First-principles data

DFT-r2SCAN predicts that the (010) surface plane of monoclinic Al₂Se₃ (aluminum selenide) [Cc] (outermost layer Al, subsurface AlSe₃) has an outward displacement of the outermost Al atoms relative to the slab centre of -0.38 angstrom.

DFT-r2SCAN gives the (110) surface plane of orthorhombic Ba₅Nb₂O₁₀ [Cmc2₁] (outermost layer a half-occupied layer of Ba₄O₂, subsurface O) an outward displacement of the outermost O atoms relative to the slab centre of -0.05 angstrom.

DFT-r2SCAN predicts that the (010) surface plane of monoclinic LaCuTeS [P2₁/c] (outermost layer La, subsurface Te) has an outward displacement of the outermost La atoms relative to the slab centre of -0.52 angstrom.

DFT-r2SCAN predicts that the (112) surface of SrMgAu2Ga [I-4m2] (ending in Au over SrMgGa) has an outward displacement of the outermost Au atoms relative to the slab centre of -0.33 angstrom.